## MgZrPbO$_{5}$ (P-1)
GGA-PBEsol results
unit cell volume: 203.9 Å³
number of atoms in the cell: 16

## MoPF (P-6m2)
rev-vdW-DF2 results
conventional cell volume: 89.20 Å³
number of formula units Z: 2
volume per atom: 14.87 Å³

## PbSn$_{4}$Se$_{5}$ (I4/mmm)
PET-OMAD-S (machine-learned potential) results
conventional cell volume (Z = 2): 534.4 Å³

## K$_{2}$Rh$_{4}$P$_{3}$ (I4/mmm)
r²SCAN results
unit-cell volume (Z = 2): 403.6 Å³

## Zr$_{2}$IrZn (Fm-3m)
GGA-PBEsol results
volume of the conventional unit cell: 283.2 Å³
number of atoms in the cell: 16

## AgCu$_{2}$SbS$_{4}$ (I-42m)
r²SCAN results
unit-cell volume (16 atoms): 333.3 Å³

## K$_{3}$LiO$_{2}$ (Ibam)
GGA-PBEsol results
cell volume: 464.4 Å³
number of formula units Z: 4
volume per atom: 19.35 Å³

## C15 CaAl$_{2}$ (Fd-3m)
rev-vdW-DF2 results
unit-cell volume (24 atoms): 512.7 Å³

## silver monoxide (P4$_{2}$/m)
r²SCAN results
volume of the conventional unit cell: 216.5 Å³
number of formula units Z: 8

## face-centered cubic nickel
GGA-PBEsol results
unit cell volume (4 atoms): 41.50 Å³
volume per atom: 10.37 Å³

## Cd3Ga2Cl8 (C2/m)
r2SCAN+rVV10 results
volume of the unit cell: 709.5 Å³
number of formula units Z: 2

## Rb3OI (P63/mmc)
HSE results
cell volume: 382.4 Å³
number of atoms in the cell: 10

## LiSi (P3m1)
rev-vdW-DF2 results
cell volume V: 70.35 Å³
number of formula units Z: 2

## ZrO2 (Pca21)
GGA-PBEsol results
cell volume (12 atoms): 134.8 Å³

## Cs$_{2}$CaTe$_{2}$ (Ibam)
DFT-LDA results
cell volume V: 915.3 Å³
number of atoms in the cell: 20

## Rb2Li4Te3 (I4/mmm)
r²SCAN results
unit-cell volume (Z = 2): 527.9 Å³

## Sc2Mn3Co (C2/m)
r²SCAN results
unit cell volume (Z = 2): 185.5 Å³

## UAu2 (P6/mmm)
r²SCAN results
remark: not the ground state; doubtful: it relaxed to a cell whose proportions differ from the given one's by over 8%
cell volume V (3 atoms): 63.41 Å³
volume per atom: 21.14 Å³

## Ge (P43212)
PET-OMat-S (machine-learned potential) results
cell volume: 259.7 Å³
number of atoms in the cell: 12

## Ge$_{5}$SSe$_{3}$Te (R3m)
MACE-MPA-0 (machine-learned potential) results
unit-cell volume (hexagonal axes): 720.6 Å³
number of formula units Z: 3
volume per atom: 24.02 Å³

## FeCo6 (R-3m)
GGA-PBEsol results
volume of the unit cell (hexagonal axes): 220.9 Å³
number of formula units Z: 3

## Y4RuPt3 (P4/mmm)
r²SCAN results
unit cell volume (Z = 1): 165.4 Å³

## ordered Si$_{0.5}$Sn$_{0.5}$ (P6$_{3}$/mmc)
GGA-PBEsol results
cell volume V (4 atoms): 87.73 Å³
volume per atom: 21.93 Å³

## Ga$_{2}$Ge$_{2}$S$_{7}$ (Imm2)
r2SCAN+rVV10 results
conventional cell volume: 480.9 Å³
number of atoms in the cell: 22